Simulation summary

## Rb2HgTeS (P2_1/m, monoclinic)
r2SCAN+rVV10 results
convex hull distance ΔE_hull: 25 meV atom⁻¹
cohesive energy per atom: 2.53 eV per atom
mass density: 4.67 g/cm^3
formation energy per atom including spin-orbit coupling: -0.941 eV per atom

## ErAuO3 (P2_1/m, monoclinic)
r2SCAN results
remark: 4f levels left out
convex hull distance ΔE_hull: 0.0 meV atom⁻¹
mass density: 11.03 g/cm^3
formation energy per atom including spin-orbit coupling: -2.121 eV per atom